hexagonal P1 Sb1 Ti1 Zr1 (P-6m2)
functional: DFT (r2SCAN)
volume of the unit cell: 157.2 Å³
number of atoms in the cell: 8